Computed values

Formula	Symmetry	System	Functional	Result
PtFeHf₂Sb₂	I4̄2d, no. 122	-	r2SCAN	in-plane (ab) electron effective mass 2.0 m_e; electron effective mass along c 2.1 m_e
Ag2PbZrF8	Pmmm	-	r2SCAN	shortest Zr–F bond length 2.07 Å; shortest Ag–F bond length 2.42 Å; shortest Pb–F bond length 2.44 Å
Sr2FeSnO6	P4/mmm	119Sn Mössbauer spectrum	r2SCAN	Sn Mössbauer isomer shift with respect to CaSnO₃ or SnO₂ -0.05 mm/s; ΔEQ(Sn) -0.69 mm/s; EFG Vzz (Sn) 8.34 ×10²¹ V/m²; EFG asymmetry parameter η at the Sn site 0.00
MoW₂Ta₃	P2/m, no. 10	-	PBEsol+DMFT	largest long-lived d-shell local moment in the paramagnetic state 0.056 μ_B; largest unscreened (instantaneous) d-shell local moment 1.730 μ_B; ratio of the quasiparticle effective mass to the band mass 1.013